La2CoPtGe4 (Amm2) was studied in r2SCAN meta-GGA, where its mean net atomic charge of La from Bader analysis equals 1.56 e, its mean net atomic charge of Co from Bader analysis equals -0.35 e, its mean net atomic charge of Pt from Bader analysis equals -1.27 e and its mean net atomic charge of Ge from Bader analysis equals -0.37 e. Na2Cu2ThS4 (C2/m) was studied in r2SCAN shifted to the HSE06 gap, where its calculated onset energy in excess of the band gap Eg equals 0.59 eV, its direct optical absorption onset E_onset at 10 μm⁻¹ equals 3.37 eV, its α_dir(589 nm) equals 0.19 per μm and its ideal solar cell efficiency η (thickness L = 0.5 μm, direct absorption) equals 12.0 %. Within r2SCAN meta-GGA, LaY2Sn (Cmcm) is found to have a volume dependence of the magnetic moment, ∂ln m/∂ln V of 1.39 and a bulk modulus B of 48.5 GPa. Within r2SCAN meta-GGA, Sc6SbSe2S3 (C2/m) is found to have an atomic volume of 19.8 Å³/atom. Within r2SCAN meta-GGA, TaCoNiB2 (I-4m2) is found to have a bulk elastic modulus of 309 GPa. Within r2SCAN+rVV10, C2/m Ga4GeO8(001) on I4/mmm Ba2ZnN2(001) is found to have a work of separation of 0.92 J/m², a shortest nearest-neighbor distance across the interface of 2.77 Å and an interface dipole of 3.26 eV. Within r2SCAN+U, LiCrSnF6 (P312) is found to have a ΔEf of -2.85 eV/atom. CaLaMgTaO6 (P21) was studied in r2SCANh (remark: without LO-TO splitting), where its top zone-centre optical mode equals 798 1/cm. Rb4PaPu3S8 (R-3m) was studied in r2SCAN+rVV10, where its net magnetic moment μ equals 1.06 μB/atom. amorphous Hf0.42La0.31Al0.15Zr0.12O1.77 was studied in r2SCAN+rVV10 (remark: a learned potential made the glass; this method failed its lab check; its conductivities tend to be low), where its Allen-Feldman thermal conductivity at 100 K equals 0.390 W m-1 K-1, its Allen-Feldman thermal conductivity at 150 K equals 0.538 W m-1 K-1, its Allen-Feldman thermal conductivity at 200 K equals 0.648 W m-1 K-1, its Allen-Feldman thermal conductivity at 250 K equals 0.725 W m-1 K-1, its Allen-Feldman thermal conductivity at 400 K equals 0.848 W m-1 K-1 and its Allen-Feldman thermal conductivity at 500 K equals 0.885 W m-1 K-1. Within r2SCAN meta-GGA, AlSiP (P3m1) (remark: signs depend on the cell's orientation) is found to have a clamped-ion electro-optic coefficient r33 of 1.73 pm/V, a clamped-ion electro-optic coefficient r13 of -0.43 pm/V, a clamped-ion electro-optic coefficient r51 of -0.43 pm/V and a clamped-ion electro-optic coefficient r22 of -0.52 pm/V. Within DFT-LDA, Zr5Al3N (P63/mcm) is found to have a net magnetic moment μ of 0.00 μB/atom.